Simulation summary

La5Pd5Ag2 (space group C2/m) by DFT-r2SCAN → interband ε2 (0.5 eV) 72, interband ε2 (0.75 eV) 42, interband ε2 (1 eV) 26, interband ε2 (1.25 eV) 20, interband ε2 (1.5 eV) 17, interband ε2 (2 eV) 14
CsCuPuS3 (space group Cmcm) by r2SCAN+rVV10 → electron density of states mass 6.4 m_e, effective density of conduction states at 300 K 4.1e+20 per cm³, distance to the next conduction band of its spin 0.00 eV, distance to the conduction bottom of the other spin 1.32 eV, hole mass 2.4 m_e, hole density of states mass 2.5 m_e
MnIn2Cr2S6 (space group C2/m) by DFT-r2SCAN → net magnetic moment 0.00 μB/atom
Ir2InGa (space group P4/mmm) by r2SCAN+SOC → density of states within about 0.2 eV of the Fermi level 0.295 states/eV per atom
Mg3V2O8 (space group R-3m), Cl on O's site, site 18h at 0.15 0.85 0.58 by r2SCAN with HSE06 band edges → transition level above valence band (+1/0) 2.87 eV, transition level below conduction band (+1/0) 2.11 eV
Sr2Zn7Ga (space group P-4m2) by DFT-r2SCAN → unscreened plasma energy of free electrons 5.58 eV, least unscreened plasma energy over polarisations 4.32 eV, lowest plasmon 11.16 eV, plasmonic quality −ε1/ε2 at 633 nm 0.79, sunlight absorbed by an opaque piece 28 %, daylight through a 10 nm film 27 %
Pt3GaO8 (space group R-3m) by r2SCAN+rVV10 → layer work function 7.67 eV, layer net moment 1 μB per formula unit, layer thickness between outermost nuclei 1.92 Å, layer strain when freed -0.4 %, layer spacing in the crystal 4.23 Å, shortest contact between layers 2.94 Å
Li2(BF4)F (space group I4_1/amd), conduction electrons by r2SCAN+SOC → highest power factor over relaxation time (300 K) 3.6 ×10¹⁰ W/(m K² s), highest power factor over relaxation time (600 K) 9.9 ×10¹⁰ W/(m K² s), highest power factor over relaxation time (900 K) 18 ×10¹⁰ W/(m K² s)
KBiTe2 (space group R-3m) by DFT-PBEsol → lowest optical phonon at the zone centre (negative if imaginary) 69.18 cm⁻¹, mean lattice thermal conductivity at 300 K 1.812 W/(m K), lattice thermal conductivity across the c axis at 300 K 2.059 W/(m K), lattice thermal conductivity along the c axis at 300 K 1.319 W/(m K), mean lattice thermal conductivity at 300 K with a single isotope of each element 1.828 W/(m K)
Sc2Pt9In (space group P4/mmm) by DFT-r2SCAN → resistivity times mean free path along worst axis 14.5 ×10⁻¹⁶ Ω m²
YRu3Si2 (space group P6/mmm) by DFT-r2SCAN → mean Bader basin volume (Y) 15.0 Å³, mean Bader basin volume (Ru) 18.9 Å³, mean Bader basin volume (Si) 12.0 Å³
InAlSb2 (space group P-4m2), Mg atom occupying an In lattice site by DD-RSH-CAM → transition level above valence band (0/-1) 0.03 eV, transition level below conduction band (0/-1) 1.32 eV
H8N2ClF (space group F-43m), at 7.5 GPa by HSE06+BSE → binding energy of the lowest direct exciton 0.878 eV, energy of the lowest bright exciton 7.267 eV, refractive index at 589 nm with excitons 1.726
HgGaAlSe2S2 (space group C2) by r2SCAN+rVV10 → volume 23.9 Å³/atom
Ba2PdSe (space group R-3m), neutral Ba monovacancy, 28-atom cell by AM05 (remark: doubtful: the moment doesn't fit the electron count, so bands are partly filled on this k-mesh) → net spin moment of the cell 0.641 μB, largest spin moment on one atom 0.062 μB
BaCaAu2Zn2 (space group P-3m1) by DFT-r2SCAN → states at Fermi level with spin-orbit coupling 0.54 per eV per atom
PbInTe (space group R-3m) by optB86b-vdW → net magnetic moment 0.00 μB/atom
Y2CuLiC (space group P4/mmm) by PET-OMAD-S (machine-learned potential) → volume 18.5 Å³/atom
CsPuVSe4 (space group P2_1/m) by r2SCAN+rVV10 → volume 30.4 Å³/atom
Ba4MgTe5 (space group R-3m) by DFT-HSE06 → mean electron effective mass 0.38 m_e
Ti6VNi5 (space group P2/m) by DFT-r2SCAN → site moments (V) -1.80 μB
SrIr3Si2 (space group Imma) by DFT-r2SCAN → unscreened plasma energy of free electrons 4.39 eV, least unscreened plasma energy over polarisations 2.40 eV, lowest plasmon 17.83 eV, plasmonic quality −ε1/ε2 at 633 nm 0.05, sunlight absorbed by an opaque piece 43 %, daylight through a 10 nm film 37 %
Co2Ni2Cu3 (space group Imm2), -1% uniaxial strain along [001] by MACE-MPA-0 (machine-learned potential) → volume 11.3 Å³/atom
Y4Hf3O12 (space group P-1) by DFT-r2SCAN → electron density of states mass 2.3 m_e, effective density of conduction states at 300 K 8.6e+19 per cm³, distance to the next conduction band 0.14 eV, hole mass 7.9 m_e, hole density of states mass 11 m_e, effective density of valence states at 300 K 9e+20 per cm³